First-principles data

According to DFT-HSE06, HgNa2SnTe4 [No. 121] has a magnetic moment of 0.00 μB/formula unit. At the DFT-PBE level, rocksalt ErSb (remark: other calculations of this phase find no net moment) shows a magnetic moment of 2.68 μB/formula unit. At the DFT-HSE06 level, UAs<sub>2</sub> (uranium arsenide) [P4/nmm] (remark: other calculations of this phase find no net moment) shows a magnetic moment of 1.95 μB/formula unit. According to r2SCAN+rVV10, Cs2Ba5S2 [P-3m1] has a magnetic moment of 2.50 μB/formula unit. At the r2SCAN+U level, BaCoTeO<sub>6</sub> [P312] shows a magnetic moment of 0.00 μB/formula unit. At the DFT-r2SCAN level, Cs<sub>4</sub>MgIBr<sub>5</sub> [Cc] shows a magnetic moment of 0.00 μB/formula unit. At the DFT-r2SCAN level, YHf2WRe5 [Cmcm] shows a magnetic moment of 0.00 μB/formula unit. According to r2SCAN+U, hexagonal FeInO<sub>3</sub> [P6<sub>3</sub>/mmc] has a magnetic moment of 0.00 μB/formula unit.